HISS gives NiLaCa2Sr (P4/mmm, No. 123) a conventional cell volume of 186.6 Å³ and a number of atoms in the cell of 5.

PET-OMat (a learned potential that was trained on PBE), at its own relaxed structure and not DFT's gives vanadium(III) chloride (VCl3) (R-3, No. 148) a cell volume (hexagonal axes, 24 atoms) of 640.8 Å³.

DFT (r2SCAN) gives BAl2As2Sb (Pm, No. 6) a cell volume V of 256.9 Å³, a number of formula units Z of 2 and a volume per atom of 21.41 Å³.

r2SCAN+D3(BJ)-ATM predicts that strontium titanate (SrTiO3) (P2_1/m, No. 11) has a unit-cell volume of 161.6 Å³ and a number of atoms in the cell of 10.

DFT (PBEsol) gives In5GaN6 (P3m1, No. 156) a unit-cell volume (Z = 1) of 177.8 Å³.

PET-MAD-S 1.6 (machine-learned potential) gives AlZn3Ag2 (R-3m, No. 166) a cell volume V (hexagonal axes, Z = 3) of 277.0 Å³.

r2SCAN+rVV10 gives CuMn2RbAs2 (I4/mmm, No. 139) a unit-cell volume of 277.6 Å³, a number of formula units Z of 2 and a volume per atom of 23.13 Å³.

HISS gives cubic calcium metasilicate perovskite a volume of the unit cell of 44.83 Å³ and a number of formula units Z of 1.

DFT (PBE) predicts that NiPdGe2 (P2_1/m, No. 11) has a volume of the unit cell of 121.6 Å³, a number of formula units Z of 2 and a volume per atom of 15.20 Å³.

DFT (PBEsol) predicts that Ta3ZrW2C3 (P3m1) has a cell volume V of 122.0 Å³ and a number of formula units Z of 1.

DFT (r2SCAN) predicts that Bi2Sr2S7 (Imma, No. 74) has a unit cell volume of 1166 Å³ and a number of formula units Z of 4.

DFT (r2SCAN) gives Ru6CoSi (P4/mmm, No. 123) a unit cell volume (Z = 1) of 104.6 Å³ and a volume per atom of 13.08 Å³.

DFT (PBEsol) gives Sn2RbCsBr6 (R32, No. 155) a cell volume V (hexagonal axes) of 1120 Å³, a number of formula units Z of 3 and a volume per atom of 37.35 Å³.

PET-OMat-S (machine-learned potential) gives ZnSnBi2 (P4/mmm) a unit cell volume (4 atoms) of 109.6 Å³ and a volume per atom of 27.39 Å³.

PET-OMat-S (machine-learned potential) gives Al2Ti (Cmcm, No. 63) a unit cell volume of 193.9 Å³, a number of atoms in the cell of 12 and a volume per atom of 16.16 Å³.

PBE+D3(BJ) predicts that beta-quartz germanium dioxide has a volume of the conventional unit cell of 149.6 Å³ and a number of formula units Z of 3.

DFT (r2SCAN) gives GeCSi4 (P-1, No. 2) a unit cell volume of 201.5 Å³ and a number of formula units Z of 2.

DFT (r2SCAN) gives MgZnSe4C4N4 (P1, No. 1) a cell volume of 320.5 Å³ and a number of atoms in the cell of 14.

SevenNet-0 (machine-learned potential) gives Mg2TaN3 (C2/m) a unit cell volume (Z = 4) of 257.4 Å³.

DFT (PBEsol) gives Ag7Sn (Fm-3m) a unit cell volume of 555.1 Å³ and a number of atoms in the cell of 32.

DFT (PBE) gives CoAgAl (P3m1) a cell volume V (3 atoms) of 43.56 Å³ and a volume per atom of 14.52 Å³.

DFT (PBEsol) predicts that Pd2CuIn (P3m1) has a cell volume (Z = 1) of 61.94 Å³ and a volume per atom of 15.48 Å³.

r2SCAN+rVV10 predicts that Ni4Ti2P3 (P-62m, No. 189) has a volume of the conventional unit cell of 430.9 Å³ and a number of atoms in the cell of 36.

r2SCAN+rVV10 gives ZnAg2Cl4 (I-42m, No. 121) a cell volume of 363.7 Å³, a number of atoms in the cell of 14 and a volume per atom of 25.98 Å³.